Compound; Symmetry; Case; Method; Remark; Result; experimental value
cubic NaF(100) on top of tetragonal CuGaS₂(101); -; -; r²SCAN+rVV10 with HSE06 band edges; -; "VBO (NaF − CuGaS₂) -3.47 eV; CBO (NaF − CuGaS₂) 3.18 eV"; -
Ga₇AlP₈ (gallium aluminum phosphide); F4̄3m; -; r²SCAN; -; "αV/3 at 1000 K 6.2 10⁻⁶/K; αV/3 at 1300 K 6.3 10⁻⁶/K"; -
Li3ErSc2Se6; C2/m; -; r²SCAN; 4f levels left out; "convex hull distance ΔE_hull 4 meV per atom; mass density 4.88 g/cm3"; -
Ta₂W₄C₃N₃; P3m1; -; r²SCAN; -; "c33 861.2 GPa; c44 220.8 GPa; Hill-averaged Poisson ratio 0.233; polycrystalline longitudinal sound velocity 6.756 km s⁻¹; speed of sound (shear waves, polycrystal) 3.984 km s⁻¹; Debye temperature from elastic constants 598.9 K"; -
TeO₂; C2/c; -; r²SCAN+rVV10; -; "electron effective mass at 27° from the normal to the bc plane 0.36 m₀; electron effective mass at 27° from the c axis 0.47 m₀; effective electron mass in the b direction 1.3 m₀"; -
Na3UI2Br6; C2/m; -; r²SCAN+U; -; "magnitude of ms(U) with SOC 1.21 Bohr magnetons; total spin moment M_spin with spin–orbit coupling (SOC) 0.95 μB per formula unit"; -
CsSmCdSe₃ (cesium samarium cadmium selenide); Cmcm; geometry: r2SCAN-rVV10; G0W0@r²SCAN; 4f levels left out; calculated minimum vertical gap between the valence and conduction bands 3.63 eV; band gap = 2.47 eV (single crystal, (010) face)
Ba₂FeWO₆ (barium iron tungsten oxide); Fm3̄m; -; PBEsol; -; softest optical mode frequency at q = 0 (negative if unstable) 118.5 cm-1; -
Ti-Ni-Al compound TiNi₂Al₃; P4/mmm; -; vdW-DF; -; cell volume per atom 14 Å^3/atom; -
Sc3InO; Pm-3m; -; r²SCAN; -; "imaginary dielectric function ε2 (interband only) at 3 eV 10; imaginary dielectric function ε2 (interband only) at 5 eV 7.0"; -
Rb₂USb₂Se₆; C2/m; -; r²SCAN+rVV10; -; net spin moment 0.0 μ_B/atom; -
Ca3Ir(CN)3; P63/m; -; HSE06+SOC; -; "σa/τ (undoped, 900 K) 0.0028 ×10¹⁸ per Ω m s; intrinsic c-axis conductivity per unit relaxation time (σc/τ) at T = 900 K 0.0011 ×10¹⁸ per Ω m s"; -
Bi2Cu2ScO4S2; I4/mmm; -; r²SCAN+rVV10; -; "mean Bader effective charge QB of Bi 1.85 e; mean Bader effective charge QB of Cu 0.54 e; mean Bader effective charge QB of Sc 2.17 e; mean Bader effective charge QB of O -1.29 e; mean Bader effective charge QB of S -0.90 e"; -
Sc-Au-Zn-Al compound ScAuZnAl; -; slab cut parallel to the (110) plane, ~9 Å thick, outermost Zn replaced by Hg; WC; -; D(E) averaged from about 0.2 eV below to about 0.2 eV above EF 0.396 states/eV per atom; -
ZrRh4Ga3; R-3m; -; LDA; -; D(E) averaged from about 0.2 eV below to about 0.2 eV above EF 0.581 states/eV per atom; -
RbLiWS4; P21/m; -; r²SCAN+rVV10; -; "convex hull distance ΔE_hull 62 meV per atom; cohesive energy per atom 4.35 eV/atom; mass density 3.62 g/cm3; formation energy per atom including spin-orbit coupling -1.034 eV/atom"; -
Rh-Ir-Al compound Rh₅IrAl₆; Cmmm; -; r²SCAN; -; "reflectivity for light of wavelength 450 nm 42 %; reflectivity for light of wavelength 550 nm 44 %; reflectivity for light of wavelength 633 nm 47 %; reflectivity for light of wavelength 650 nm 48 %"; -
barite-type BaSeO₄; -; (2 1 0) face; r²SCAN; -; "semilocal electron affinity χ = E_vac − EC 3.22 eV; surface semilocal ionization energy 8.09 eV"; -
Rb₂MnSc₂Se₆ (rubidium manganese scandium selenide); C2/m; -; r²SCAN+rVV10; -; local magnetic moment on Mn 3.34 Bohr magnetons; -
Ti-Ni-Sn compound Ti₃Ni₁₂Sn; P4/mmm; -; r²SCAN; -; ρλ along the worst axis 116 ×10⁻¹⁶ Ω m²; -
CsLiUBr₆ (cesium lithium uranium bromide); P3̄1c; -; r²SCAN+U; -; "cesium 5p occupation number per atom 6.0; barycentre of the filled part of the Cs 5p band referenced to the valence band edge Ev -7.24 eV; uranium 6d occupation number per atom 2.2; uranium 5f occupation number per atom 2.8; barycentre of the filled part of the U 5f band referenced to the valence band edge Ev -0.65 eV; bromine 4p occupation number per atom 5.4"; -
Rb2Nd2ZrSe6; C2/m; -; HSE06; 4f levels left out; calculated electronic band gap 2.2 eV; -
Mn₂AlO₂F₃; P1̄; -; r²SCAN+U; -; ΔHf -2.9 eV/atom; -
Na₂ReF₆ (sodium rhenium fluoride); P4₂/mnm; -; r²SCAN; -; "average volume of sodium atoms by Bader partitioning 8.2 Å3; average volume of rhenium atoms by Bader partitioning 11.8 Å3; average volume of fluorine atoms by Bader partitioning 16.4 Å3"; -